Computed values

| Formula | Space group | Theory | Result |
|---|---|---|---|
| Al2 N1 P1 | Pmn2_1 | MS-B86bl | volume of the unit cell (8 atoms) 119.0 Å³; volume per atom 14.87 Å³ |
| Ac2 Ce1 O8 U1 | P2/m | r2SCAN | volume of the unit cell 180.0 Å³; number of formula units Z 1 |
| F4 Ni1 | Cmce | r2SCAN | volume of the unit cell (20 atoms) 226.4 Å³; volume per atom 11.32 Å³ |
| P2 Se7 | P-1 | r2SCAN+rVV10 | volume of the unit cell (Z = 2) 489.4 Å³; volume per atom 27.19 Å³ |
| Cl1 F1 H8 N2 | F-43m | BEEF-vdW | volume of the unit cell (48 atoms) 409.9 Å³ |
| Ga2AlAs3 | I-4m2 | LDA | volume of the unit cell 267.0 Å³; number of formula units Z 2; volume per atom 22.25 Å³ |
| Al1 Ga1 O6 Sc2 | Cm | WC | volume of the unit cell 220.7 Å³; number of atoms in the cell 20; volume per atom 11.03 Å³ |
| Al1 Cr5 V6 | Immm | r2SCAN | volume of the unit cell (24 atoms) 298.9 Å³ |
| Cu2 Ge1 S3 Te1 Zn1 | P1 | r2SCAN+rVV10 | volume of the unit cell 161.7 Å³; number of formula units Z 1 |
| TiWAl2Co2 | Pm | EAM (force field) | volume of the unit cell 175.6 Å³; number of formula units Z 2; volume per atom 14.63 Å³ |
| B2NP | P3m1 | PBEsol | volume of the unit cell 34.77 Å³; number of formula units Z 1; volume per atom 8.691 Å³ |
| As1 B2 P1 | P-4m2 | PBEsol | volume of the unit cell (4 atoms) 50.02 Å³; volume per atom 12.51 Å³ |
| RhB | P63/mmc | PBEsol | volume of the unit cell (Z = 2) 40.15 Å³ |
| Ge1 Si2 Sn1 | P3m1 | PET-OMat-S (machine-learned potential) | volume of the unit cell 98.89 Å³; number of formula units Z 1 |
| Zr2Ir2BiSb | P-4m2 | PET-OMAD-S (machine-learned potential) | volume of the unit cell (Z = 1) 127.9 Å³; volume per atom 21.31 Å³ |
| Mo | - | rVV10 | volume of the unit cell (2 atoms) 32.34 Å³; volume per atom 16.17 Å³ |